First-principles data

Compound  Space group  Case  Functional  Remark  Result
Mg₃Y₄Ag  P4/mmm  -1.5% biaxial (110) strain at constant perpendicular cell length  rVV10  -  density of states within about 0.2 eV of the Fermi energy 1.109 states/eV per atom
Ta₂WRu  F4̄3m  -  r2SCAN  -  density of states within about 0.2 eV of the Fermi energy 0.593 states/eV per atom; average electron speed at the Fermi level 3.283 10⁵ m/s; G_Hill 111.8 GPa; Hill-averaged Young's modulus 293.7 GPa; C11 444.2 GPa; C12 172.4 GPa
Ta2MoOs  Fm-3m  on the lattice of Ta2MoFe  HSE06  -  density of states within about 0.2 eV of the Fermi energy 0.197 states/eV per atom; average electron speed at the Fermi level 4.102 10⁵ m/s
Nb₃Mo₃RuRh  Pmm2  -  vdW-DF3-opt1  -  density of states within about 0.2 eV of the Fermi energy 1.050 states/eV per atom
V3B4  Immm  at 2 GPa  rSCAN  -  density of states within about 0.2 eV of the Fermi energy 0.386 states/eV per atom
PuSi  Pnma  -  HSE06  -  density of states within about 0.2 eV of the Fermi energy 0.292 states/eV per atom; spin polarization ratio near the Fermi energy 25.09 %; max. atomic spin moment ms 5.062 μB
HfNbCoGe₂  C2/m  (001)-plane biaxial strain: +1%  PBEsol  -  density of states within about 0.2 eV of the Fermi energy 0.575 states/eV per atom; strain energy Es 2.756 meV per atom; mean in-plane normal stress in the tension-positive convention 2.910 GPa
LaCoO₃  P4/mbm  -  r²SCAN+rVV10  doubtful: the run may have ended in a false, metastable or unconverged electronic or spin state  density of states within about 0.2 eV of the Fermi energy 0.617 states/eV per atom; spin polarization ratio near the Fermi energy -71.63 %; max. atomic spin moment ms 1.333 μB
V₂Ag₃Zn  P4/mmm  fixed V₂Pt₃Zn cell  optB88-vdW  -  density of states within about 0.2 eV of the Fermi energy 0.960 states/eV per atom
epsilon-NbN  P6₃/mmc  at p = 3 GPa  SCAN  -  density of states within about 0.2 eV of the Fermi energy 0.519 states/eV per atom
AgCuAl2  P63mc  -  TM  -  density of states within about 0.2 eV of the Fermi energy 0.222 states/eV per atom
RhPt2Cu  Pmmm  -  rev-vdW-DF2+SOC  -  density of states within about 0.2 eV of the Fermi energy 1.210 states/eV per atom
CrMnAl2  -  (110) film, about 10 Å thick  HSE06  -  density of states within about 0.2 eV of the Fermi energy 0.326 states/eV per atom
ThCo2P2  P4/nmm  -  MGGAC  -  density of states within about 0.2 eV of the Fermi energy 0.292 states/eV per atom; spin polarization ratio near the Fermi energy 16.66 %; max. atomic spin moment ms 0.949 μB
TaNbSn  I4mm  -  HSE06  -  density of states within about 0.2 eV of the Fermi energy 0.324 states/eV per atom; average electron speed at the Fermi level 5.878 10⁵ m/s
V₂Co  I4/mcm  -  r2SCAN  -  density of states within about 0.2 eV of the Fermi energy 1.083 states/eV per atom; G_Hill 64.96 GPa; Hill-averaged Young's modulus 177.5 GPa; C11 319.4 GPa; C12 197.5 GPa; C13 142.7 GPa